ScMn2Ga5(112) surface (No. 139) was studied in r²SCAN, where its γ_surf equals 1.23 J m⁻².